Computed values

r2SCAN+rVV10 predicts that MgCdSeS (space group P3m1) has a rms displacement at 298 K (S, c) of 0.118 Å and a rms displacement at 298 K (S, perpendicular to c) of 0.111 Å.

DFT (r2SCAN) gives KCuHfS3 (space group Cmcm) a rms displacement at 298 K (K, a) of 0.123 Å, a rms displacement at 298 K (K, b) of 0.126 Å, a rms displacement at 298 K (K, c) of 0.175 Å, a rms displacement at 298 K (Cu, a) of 0.118 Å, a rms displacement at 298 K (Cu, b) of 0.119 Å and a rms displacement at 298 K (Cu, c) of 0.098 Å.

DFT (r2SCAN) predicts that monoclinic KCrSnS4 (space group Pm) has a rms displacement at 298 K (Sn, a) of 0.082 Å, a rms displacement at 298 K (Sn, b) of 0.077 Å, a rms displacement at 298 K (Sn, c) of 0.124 Å, a rms displacement at 298 K (S, a) of 0.091 Å, a rms displacement at 298 K (S, b) of 0.089 Å and a rms displacement at 298 K (S, c) of 0.110 Å.

DFT (r2SCAN) predicts that CaPdPt2O6 (space group Cmmm) has a rms displacement at 298 K (Pt, a) of 0.048 Å, a rms displacement at 298 K (Pt, b) of 0.054 Å, a rms displacement at 298 K (Pt, c) of 0.051 Å, a rms displacement at 298 K (O, a) of 0.066 Å, a rms displacement at 298 K (O, b) of 0.067 Å and a rms displacement at 298 K (O, c) of 0.072 Å.

DFT (r2SCAN) gives hexagonal Y3NiAlS7 (space group P6_3) a rms displacement at 298 K (S, c) of 0.087 Å and a rms displacement at 298 K (S, perpendicular to c) of 0.089 Å.

DFT (r2SCAN) predicts that orthorhombic NiAuF (space group Pmn2_1) has a rms displacement at 298 K (Ni, a) of 0.098 Å, a rms displacement at 298 K (Ni, b) of 0.083 Å, a rms displacement at 298 K (Ni, c) of 0.097 Å, a rms displacement at 298 K (Au, a) of 0.087 Å, a rms displacement at 298 K (Au, b) of 0.099 Å and a rms displacement at 298 K (Au, c) of 0.093 Å.

r2SCAN+rVV10 gives tetragonal Ga2TeSe2 (space group I4_1md) a rms displacement at 298 K (Ga, c) of 0.117 Å, a rms displacement at 298 K (Ga, perpendicular to c) of 0.116 Å, a rms displacement at 298 K (Te, c) of 0.126 Å, a rms displacement at 298 K (Te, perpendicular to c) of 0.158 Å, a rms displacement at 298 K (Se, c) of 0.113 Å and a rms displacement at 298 K (Se, perpendicular to c) of 0.113 Å.

r2SCAN+rVV10 gives orthorhombic Sr5Sn2P6 (space group Pbam) a rms displacement at 298 K (P, a) of 0.094 Å, a rms displacement at 298 K (P, b) of 0.097 Å and a rms displacement at 298 K (P, c) of 0.094 Å.